Simulation summary

We ran r2SCAN+U on monoclinic Cr$_2$NiSi$_2$O$_8$ (P2$_1$/c) (element: Li) and found that its average binding energy of interstitial Li is 1.92 eV, its average lithium insertion voltage is 1.92 V, its volumetric swelling on lithium uptake is 5.8 %, its lithium atoms accommodated per host formula unit is 1 and its energy above competing phases after full Li insertion is 102 meV/atom.